Crystal & Symmetry & Method & Remark & Result \\
\hline
WVN2 & P63/mmc & MACE-MPA-0 (machine-learned potential) & - & volume of the unit cell (8 atoms) 75.09 Å³; volume per atom 9.387 Å³ \\
hexagonal Mo2Zn2C & P6_3/mmc & r²SCAN+rVV10+SOC & - & unit cell volume (Z = 2) 142.8 Å³; volume per atom 14.28 Å³ \\
monoclinic VNi5 & C2/m & GGA-PBEsol & - & cell volume V (Z = 2) 127.3 Å³; volume per atom 10.61 Å³ \\
tetragonal Rb2HgPdCl6 & I4/mmm & HSEsol & - & unit cell volume (20 atoms) 570.2 Å³ \\
tetragonal SrIr2Al2 & P4/nmm & r²SCAN & - & volume of the unit cell 189.5 Å³; number of atoms in the cell 10 \\
trigonal Sr3NiBi2O9 & P-3m1 & r²SCAN & - & unit cell volume 206.9 Å³; number of formula units Z 1 \\
tetragonal TbCo2Si2 & I4/mmm & r²SCAN & - & conventional cell volume (10 atoms) 144.6 Å³ \\
tetragonal BaPbZr2O6 & P4/mmm & revPBE & - & conventional cell volume 151.5 Å³; number of atoms in the cell 10 \\
rhombohedral Rb7N12Se & R-3 & r²SCAN & - & cell volume (hexagonal axes) 1307 Å³; number of atoms in the cell 60; volume per atom 21.79 Å³ \\
chalcopyrite AgInSe2 & I-42d & rev-vdW-DF2 & - & conventional cell volume (16 atoms) 452.5 Å³ \\
ZrO2 & Pbca & GGA-PBEsol & - & volume of the unit cell 317.2 Å³; number of atoms in the cell 24 \\
Al4AsSb3 & R3m & GGA-PBEsol & - & cell volume V (hexagonal axes) 1330 Å³; number of formula units Z 6 \\
monoclinic Fe3GaB & C2/m & r²SCAN & - & unit cell volume (20 atoms) 220.6 Å³ \\
MgCdSe2 & I-42d & PBEsol+D3 & - & unit cell volume 427.8 Å³; number of formula units Z 4 \\
Hf2SnC MAX phase & - & GGA-PBEsol & - & cell volume V (8 atoms) 135.6 Å³ \\
SrPtP & P-6m2 & HISS & - & cell volume (Z = 1) 65.26 Å³ \\
tetragonal NaOs2P2 & I4/mmm & r²SCAN & - & volume of the conventional unit cell 156.2 Å³; number of formula units Z 2 \\
tetragonal Cu2MoSe4 & I-42m & r²SCAN+rVV10 & - & unit cell volume (14 atoms) 324.8 Å³; volume per atom 23.20 Å³ \\
triclinic Fe(N2H5)2(SO4)2 & P-1 & r²SCAN+rVV10 & - & cell volume 212.8 Å³; number of formula units Z 1 \\
rhombohedral Sn5Ge2Si3 & R3m & DFT-LDA & - & unit-cell volume (hexagonal axes) 818.2 Å³; number of formula units Z 3; volume per atom 27.27 Å³ \\
SnSiO4 & P21 & GGA-PBEsol & - & conventional cell volume 214.9 Å³; number of formula units Z 2 \\
hexagonal Ba3NdRu2O9 & P6_3/mmc & r²SCAN & - & unit cell volume 457.2 Å³; number of atoms in the cell 30 \\
tetragonal Ta2SbAsO10 & P-4 & r²SCAN+D3(BJ)-ATM & - & volume of the conventional unit cell (14 atoms) 177.3 Å³; volume per atom 12.66 Å³ \\
rutile SnO2 & P42/mnm & PBEsol+D3 & - & unit-cell volume (Z = 2) 72.06 Å³; volume per atom 12.01 Å³ \\
rhombohedral RbClF2 & R-3m & r²SCAN & - & unit cell volume (hexagonal axes, Z = 3) 310.4 Å³; volume per atom 25.86 Å³ \\
Cu3Au-type Ni3Sn & - & r²SCAN & - & cell volume 50.16 Å³; number of formula units Z 1 \\
cubic Hf2RuRh & Fm-3m & r²SCAN & - & cell volume V 270.6 Å³; number of formula units Z 4 \\
tetragonal HfTi2Zn & P4/mmm & PET-MAD-S 1.6 (machine-learned potential) & doubtful: it relaxed to a cell whose proportions differ from the given one's by over 8% & unit cell volume 71.08 Å³; number of formula units Z 1 \\
tetragonal ScHfIr2BiTe & I-4 & r²SCAN & - & unit cell volume 516.5 Å³; number of atoms in the cell 24; volume per atom 21.52 Å³ \\
tetragonal In2AsSb & P4/nmm & rMS-RPBEl & - & volume of the unit cell 212.2 Å³; number of formula units Z 2; volume per atom 26.52 Å³ \\
rhombohedral YTa2Co9 & R-3m & r²SCAN & - & cell volume V (hexagonal axes, Z = 3) 473.0 Å³; volume per atom 13.14 Å³ \\
FeSi-type RuSi & P213 & r²SCAN & - & unit cell volume (Z = 4) 104.1 Å³ \\